WC predicts that In2SnGeTe4 in P2/m has a calculated electronic band gap of 0.00 eV.